## monoclinic BaW2O6(001) slab (space group C2/m)
r2SCAN results
surface energy: 0.83 J/m2